Within r2SCAN+U+rVV10 shifted to the HSE06 gap, trigonal Cl2CoH2MgO2 in P3m1 is found to have a refractive index at 589 nm (E ⊥ c) of 1.79 and a RI at 589 nm (along c) of 1.80. Within r2SCAN+rVV10 shifted to the HSE06 gap, Cs2Cd2Po2S in C2/m is found to have a refractive index at 24° from [001] at a wavelength of 589 nm of 2.79, a RI at 589 nm (vibration direction 56° from a) of 2.84 and a n_b(589 nm) of 3.13. CsNaMg2Bi2 in P4mm was studied in r2SCAN shifted to the HSE06 gap + spin-orbit coupling, where its refractive index at 589 nm (E ⊥ c) equals 3.60 and its RI at 589 nm (along c) equals 3.50. Within r2SCAN+U shifted to the HSE06 gap, triclinic NiO10U3 in P-1 is found to have a RI at 589 nm (vibration direction 49° from a) of 2.16, a refractive index at 589 nm in a direction 40° from the b axis of 2.22 and a refractive index at 27° from [001] at a wavelength of 589 nm of 2.32. monoclinic Ca2SnSrTe4 in P2/m was studied in r2SCAN+rVV10 shifted to the HSE06 gap, where its RI at 589 nm (vibration direction 10° from a) equals 3.20, its refractive index at 29° from [001] at a wavelength of 589 nm equals 3.30 and its n_b(589 nm) equals 3.34. monoclinic ErI3O9 in P21/c was studied in r2SCAN shifted to the HSE06 gap, where its n_b(589 nm) equals 1.99, its refractive index at 11° from [001] at a wavelength of 589 nm equals 2.03 and its RI at 589 nm (vibration direction 36° from a) equals 2.10. Within r2SCAN+U shifted to the HSE06 gap, AgFe(CO3)2 in R-3 is found to have a refractive index at 589 nm (E ⊥ c) of 2.21 and a RI at 589 nm (along c) of 2.00. monoclinic Al2BBiO6 in C2/c was studied in r2SCAN shifted to the HSE06 gap + spin-orbit coupling, where its n (λ = 589 nm, E nearly ⊥ bc) equals 1.95, its n_b(589 nm) equals 2.01 and its refractive index at 4° from [001] at a wavelength of 589 nm equals 2.05. monoclinic Ba3O6Sb2 in C2/m was studied in r2SCAN shifted to the HSE06 gap, where its refractive index at 23° from [001] at a wavelength of 589 nm equals 2.22, its n_b(589 nm) equals 2.31 and its RI at 589 nm (vibration direction 38° from a) equals 2.51. Within r2SCAN shifted to the HSE06 gap, Na3YPu2S6 in C2/m is found to have a refractive index n for 589 nm light polarised almost normal to the a–b plane of 2.13, a RI at 589 nm (vibration direction 6° from a) of 2.39 and a n_b(589 nm) of 2.44. CuPt-ordered AlAs2Ga in R3m was studied in r2SCAN shifted to the HSE06 gap, where its refractive index at 589 nm (E ⊥ c) equals 3.42 and its RI at 589 nm (along c) equals 3.39. Within r2SCAN shifted to the HSE06 gap, LiAg4F5 in I4 is found to have a refractive index at 589 nm (E ⊥ c) of 2.15 and a RI at 589 nm (along c) of 2.26. Within r2SCAN+rVV10 shifted to the HSE06 gap, monoclinic C6H10O5 in C2 is found to have a n_b(589 nm) of 1.57, a RI at 589 nm (vibration direction 16° from a) of 1.58 and a refractive index at 19° from [001] at a wavelength of 589 nm of 1.65. Within r2SCAN shifted to the HSE06 gap, orthorhombic BaO9TeW2 in Pnma is found to have a refractive index n along [100] at λ = 589 nm of 2.11, a n_b(589 nm) of 2.23 and a RI at 589 nm (along c) of 2.10. monoclinic Co2CrO5 in C2/c was studied in r2SCAN+U shifted to the HSE06 gap, where its n (λ = 589 nm, E nearly ⊥ bc) equals 3.97, its refractive index at 589 nm in a direction 23° from the b axis equals 2.69 and its refractive index at 24° from [001] at a wavelength of 589 nm equals 3.10. Within r2SCAN+rVV10 shifted to the HSE06 gap, triclinic C20H22N8Pd in P-1 is found to have a RI at 589 nm (vibration direction 55° from a) of 1.57, a RI at 589 nm (vibration direction 39° from a) of 2.00 and a refractive index at 35° from [001] at a wavelength of 589 nm of 2.16. Within r2SCAN shifted to the HSE06 gap + spin-orbit coupling, monoclinic Ca2ClI3 in C2/m is found to have a n (λ = 589 nm, E nearly ⊥ bc) of 1.89, a refractive index at 6° from [001] at a wavelength of 589 nm of 1.91 and a n_b(589 nm) of 1.91. Within r2SCAN+rVV10 shifted to the HSE06 gap, K7NbAs4 in Pmn21 is found to have a refractive index n along [100] at λ = 589 nm of 3.60, a n_b(589 nm) of 3.40 and a RI at 589 nm (along c) of 3.41. Within r2SCAN+U shifted to the HSE06 gap, orthorhombic Ca2MnO4 in Pbam is found to have a refractive index n along [100] at λ = 589 nm of 2.19, a n_b(589 nm) of 2.18 and a RI at 589 nm (along c) of 2.42. triclinic ZnS2O6·6H2O in P-1 was studied in r2SCAN+rVV10 shifted to the HSE06 gap, where its refractive index at 37° from [001] at a wavelength of 589 nm equals 1.51, its refractive index at 589 nm in a direction 37° from the b axis equals 1.52 and its refractive index at 589 nm in a direction 53° from the b axis equals 1.54. orthorhombic CaFe2O4 in Pnma was studied in r2SCAN+U shifted to the HSE06 gap, where its refractive index n along [100] at λ = 589 nm equals 2.26, its n_b(589 nm) equals 2.33 and its RI at 589 nm (along c) equals 2.32. Within r2SCAN+rVV10 shifted to the HSE06 gap, triclinic C8H24AsGaSi2 in P-1 is found to have a refractive index at 589 nm in a direction 27° from the b axis of 1.73, a n (λ = 589 nm, E nearly ⊥ bc) of 1.75 and a refractive index at 38° from [001] at a wavelength of 589 nm of 1.78. monoclinic Ca5MnP4 in Cm was studied in r2SCAN shifted to the HSE06 gap, where its refractive index at 15° from [001] at a wavelength of 589 nm equals 3.11, its RI at 589 nm (vibration direction 13° from a) equals 3.16 and its n_b(589 nm) equals 3.24. Within r2SCAN+rVV10 shifted to the HSE06 gap, orthorhombic AuI2Rb3 in Immm is found to have a refractive index n along [100] at λ = 589 nm of 1.91, a n_b(589 nm) of 1.91 and a RI at 589 nm (along c) of 1.90. orthorhombic IInS in Pmmn was studied in r2SCAN+rVV10 shifted to the HSE06 gap, where its refractive index n along [100] at λ = 589 nm equals 2.64, its n_b(589 nm) equals 2.56 and its RI at 589 nm (along c) equals 2.55. Fe2InI8 in Cm was studied in r2SCAN+U+rVV10 shifted to the HSE06 gap, where its n_b(589 nm) equals 2.37, its refractive index at 10° from [001] at a wavelength of 589 nm equals 2.59 and its RI at 589 nm (vibration direction 12° from a) equals 2.84. trigonal Mo2S3Se in P3m1 was studied in r2SCAN+rVV10 shifted to the HSE06 gap, where its refractive index at 589 nm (E ⊥ c) equals 5.13 and its RI at 589 nm (along c) equals 3.26. trigonal Br8Mn2PuRb in P-3 was studied in r2SCAN+U+rVV10 shifted to the HSE06 gap, where its refractive index at 589 nm (E ⊥ c) equals 1.78 and its RI at 589 nm (along c) equals 1.81. Ba2MnTe2F2 in P-4m2 was studied in r2SCAN+rVV10 shifted to the HSE06 gap, where its refractive index at 589 nm (E ⊥ c) equals 2.46 and its RI at 589 nm (along c) equals 2.29. monoclinic Li4O7P2 in P21/c was studied in r2SCAN shifted to the HSE06 gap, where its n_b(589 nm) equals 1.53, its refractive index at 11° from [001] at a wavelength of 589 nm equals 1.54 and its RI at 589 nm (vibration direction 44° from a) equals 1.55. rhombohedral Mg2MnO6Sn in R3 was studied in r2SCAN+U shifted to the HSE06 gap, where its refractive index at 589 nm (E ⊥ c) equals 2.22 and its RI at 589 nm (along c) equals 2.23. Within r2SCAN shifted to the HSE06 gap, triclinic Ca4GeN4 in P-1 is found to have a refractive index at 589 nm in a direction 12° from the b axis of 2.39, a refractive index at 28° from [001] at a wavelength of 589 nm of 2.44 and a n (λ = 589 nm, E nearly ⊥ bc) of 2.47.